Calculated properties

crystal, space group, method, remark, result
hexagonal diamond Sn, P63/mmc, rSCAN, -, unit cell volume 141.0 Å³; number of atoms in the cell 4
GaScO3, R3c, r2SCAN+D3(BJ), -, "cell volume V (hexagonal axes, 30 atoms) 315.1 Å³; volume per atom 10.50 Å³"
Cs2AgBiCl6 double perovskite, "Fm-3m, no. 225", r2SCAN, -, volume of the conventional unit cell (Z = 4) 1265 Å³; volume per atom 31.62 Å³
Cu3AgMo2Te8, "F222, no. 22", r2SCAN+rVV10, -, unit cell volume (56 atoms) 1632 Å³; volume per atom 29.15 Å³
fluorite-type SiO2, -, LDA, -, cell volume 91.95 Å³; number of formula units Z 4
Tl2MnFCl3, "Immm, no. 71", HSE06, not the ground state, cell volume V 361.8 Å³; number of atoms in the cell 14; volume per atom 25.84 Å³
Fe3ZrF13, R-3m, r2SCAN, -, "volume of the conventional unit cell (hexagonal axes, Z = 6) 1550 Å³; volume per atom 15.20 Å³"
PbGe, "Pmm2, no. 25", PBEsol, -, unit cell volume (8 atoms) 252.6 Å³; volume per atom 31.58 Å³
MgZnO2, "Pmmn, no. 59", r2SCAN+rVV10, -, unit cell volume 75.44 Å³; number of formula units Z 2
Ti2VGa, "P42/mmc, no. 131", r2SCAN, -, unit cell volume (8 atoms) 124.3 Å³
InGaSeS2, R3m, r2SCAN+rVV10, -, cell volume (hexagonal axes) 345.8 Å³; number of formula units Z 3; volume per atom 23.05 Å³
Y3CuNi2, "P4/mmm, no. 123", r2SCAN, -, unit cell volume (6 atoms) 118.0 Å³